## CaZn2N2 (P-3m1)
PET-OMAD-S (machine-learned potential) results
volume of the unit cell (5 atoms): 60.30 Å³

## rock-salt NiO
r2SCAN+U results
volume of the unit cell (8 atoms): 73.20 Å³

## La4Y2Ge3Se3 (Cm)
PET-OMAD-S (machine-learned potential) results
volume of the unit cell: 657.9 Å³
number of formula units Z: 2

## KBe2F5 (I41)
r2SCAN+rVV10 results
volume of the unit cell (Z = 4): 489.9 Å³

## Mo2N (R-3m)
LDA results
volume of the unit cell (hexagonal axes, Z = 3): 104.2 Å³

## Ir2CuAl4 (R-3m)
SevenNet-0 (machine-learned potential) results
volume of the unit cell (hexagonal axes): 318.8 Å³
number of formula units Z: 3

## Lu2CdSnO6 (R3)
r2SCANh results
volume of the unit cell (hexagonal axes, Z = 3): 391.5 Å³
volume per atom: 13.05 Å³

## V2CuRuNi2Ga2 (C222)
HSE06 results
volume of the unit cell (Z = 2): 199.7 Å³
volume per atom: 12.48 Å³

## Hf2PbSi (Pmn21)
PBE results
volume of the unit cell: 169.8 Å³
number of atoms in the cell: 8
volume per atom: 21.23 Å³

## Cu4(SO4)Te (P-1)
r2SCAN+rVV10 results
volume of the unit cell: 257.8 Å³
number of formula units Z: 2

## Mn5V3 (Cmmm)
r²SCAN results
remark: doubtful
volume of the unit cell (Z = 2): 224.3 Å³

## Cu3SbTe4 (I-42m)
LDA results
volume of the unit cell: 424.3 Å³
number of formula units Z: 2

## Ba6PS2I3 (C2/m)
r2SCAN+rVV10 results
volume of the unit cell: 900.0 Å³
number of atoms in the cell: 24

## RbLiTeI6 (P312)
HISS results
volume of the unit cell (9 atoms): 413.8 Å³
volume per atom: 45.98 Å³

## ZrS3 (P21/m)
r2SCAN+D3 results
volume of the unit cell: 166.5 Å³
number of formula units Z: 2

## CrHf2O5 (C2/m)
PBE results
volume of the unit cell: 446.1 Å³
number of formula units Z: 4